DFT results

Within DFT (r2SCAN), Ga$_{2}$V$_{2}$S$_{5}$ (space group R3m) (start: r²SCAN) is found to have an E$_{g}$ (r2SCAN starting point of G0W0) of 0.72 eV. orthorhombic CrVO$_{4}$ (start: r²SCAN) was studied in DFT (r2SCAN), where its E$_{g}$ (r2SCAN starting point of G0W0) equals 2.03 eV.